| Crystal | Space group | Method | Result |
|---|---|---|---|
| AuCdAl | F-43m | r2SCAN | cell volume (12 atoms) 247.9 Å³ |
| Cr<sub>6</sub>AgSe<sub>8</sub> | R-3, No. 148 | HSE06 | cell volume (hexagonal axes) 822.9 Å³; number of atoms in the cell 45; volume per atom 18.29 Å³ |
| ilmenite-type NiMnO<sub>3</sub> | - | r2SCAN+U | cell volume (hexagonal axes, Z = 6) 284.1 Å³; volume per atom 9.470 Å³ |
| Co<sub>3</sub>InSn<sub>2</sub> | P6/mmm, No. 191 | PBEsol | cell volume (6 atoms) 99.00 Å³ |
| RbHgSb | P6<sub>3</sub>/mmc, No. 194 | MS2 | cell volume (Z = 2) 221.1 Å³ |
| CsIO<sub>3</sub> (cesium iodate) | R3m, No. 160 | r2SCAN+rVV10 | cell volume (hexagonal axes) 295.8 Å³; number of formula units Z 3 |
| alpha-Bi2O3 | P21/c | HSE06+D3 | cell volume (20 atoms) 318.2 Å³ |
| Ba2InBi | Amm2 | PBE | cell volume (Z = 2) 338.0 Å³ |
| Si<sub>5</sub>C | Imm2, No. 44 | LDA | cell volume (Z = 2) 192.1 Å³ |
| Fe(OH)Br | C2/m | r2SCAN+U+rVV10 | cell volume (Z = 4) 235.4 Å³ |
| Hf2SiGeO8 | I-4m2 | SevenNet-l3i5+D3(BJ) (machine-learned potential) | cell volume 270.0 Å³; number of formula units Z 2; volume per atom 11.25 Å³ |
| ZrNbSi2 | P21/m | PET-OMat-S (machine-learned potential) | cell volume 132.7 Å³; number of formula units Z 2; volume per atom 16.58 Å³ |
| PdGa2O3 | Cm | r2SCAN | cell volume 1634 Å³; number of formula units Z 24 |
| CdZnS2 | P3m1 | CHGNet 0.3.0+D3(BJ) (machine-learned potential) | cell volume (4 atoms) 88.59 Å³ |
| ordered Cs<sub>0.5</sub>Rb<sub>0.5</sub>I | R-3m, No. 166 | MACE-MPA-0 (machine-learned potential) | cell volume (hexagonal axes) 662.8 Å³; number of atoms in the cell 12; volume per atom 55.23 Å³ |
| Mn<sub>2</sub>Ga<sub>2</sub>O<sub>7</sub> | Fd-3m, No. 227 | r2SCAN+U | cell volume (Z = 8) 832.5 Å³ |